TPSS run on NaLiRu2O6 in C2 finished: mean density of states in a window of roughly ±0.4 eV centred on EF = 0.477 states/eV per atom
DFT (r2SCAN) run on Ga3Al5N7As in R3m finished: mean density of states in a window of roughly ±0.4 eV centred on EF = 0.084 states/eV per atom
optB86b-vdW run on Ag6In in C2/m finished: mean density of states in a window of roughly ±0.4 eV centred on EF = 0.280 states/eV per atom
r²SCAN+rVV10 run on ScCo4Sn2Ge4 in I-42m finished: mean density of states in a window of roughly ±0.4 eV centred on EF = 0.485 states/eV per atom
DFT (r2SCAN) run on Pd3PtNi6 in #8, Cm configuration, 41% heteroatomic pairs finished: mean density of states in a window of roughly ±0.4 eV centred on EF = 0.876 states/eV per atom, spin polarization P close to the Fermi level = -64.62 %, largest single-site spin moment (m_max) = 1.010 Bohr magnetons, ΔE relative to the Pm ordered structure (54% unlike pairs) = -15.80 meV atom⁻¹
rMS-RPBEl run on Y2Ir3Rh in #166, neutral Y_Rh defect, calculated in a cell of 24 atoms finished: mean density of states in a window of roughly ±0.4 eV centred on EF = 0.789 states/eV per atom
WC run on MoPtPd in #44 finished: mean density of states in a window of roughly ±0.4 eV centred on EF = 0.639 states/eV per atom
DFT (r2SCAN) run on Au2NiGa in I4/mmm finished: mean density of states in a window of roughly ±0.4 eV centred on EF = 0.479 states/eV per atom